First-principles data

With r²SCAN, we obtain for the (10-1) surface of DyP5 (P21/m, no. 11) (P termination above DyP2, from the bulk band edges) (remark: 4f levels left out) a surface ionisation energy of 4.99 eV. Calculations on Ni4BP (C2/c, no. 15) with r²SCAN yield an ε′(633 nm) of -2.3 and an imaginary permittivity ε″ at 633 nm of 19.